MgY3O (Pm-3m) by TM → unit cell volume (Z = 1) 111.9 Å³
Ga3Al2As4Bi (R3m) by LDA → unit cell volume (hexagonal axes, Z = 3) 717.9 Å³
LaPd3Pt2 (#191) by PET-OMat-S (machine-learned potential) → unit cell volume (6 atoms) 113.5 Å³, volume per atom 18.91 Å³
ErSeO3Cl (#62) by PBEsol → unit cell volume 430.2 Å³, number of formula units Z 4
Li2Co12As7 (P-6) by PBE → unit cell volume (Z = 1) 268.4 Å³
LaAuAs (#156) by r²SCAN → unit cell volume 72.14 Å³, number of atoms in the cell 3
Ba2Ca4SeS5 (#12) by r²SCAN → unit cell volume (24 atoms) 651.8 Å³
SrCu (#194) by SevenNet-l3i5 (machine-learned potential) → unit cell volume (Z = 4) 251.3 Å³
ZrCo2Si2 (Fmmm) by PET-OMAD-S (machine-learned potential) → unit cell volume (Z = 4) 262.8 Å³, volume per atom 13.14 Å³
RbAgBi2O4 (#5) by PBE → unit cell volume (16 atoms) 406.1 Å³
CsW3Se9 (#1) by r²SCAN+rVV10 → unit cell volume 348.0 Å³, number of formula units Z 1
Sn2SeCTe5 (#156) by r²SCAN+rVV10 → unit cell volume (Z = 1) 251.2 Å³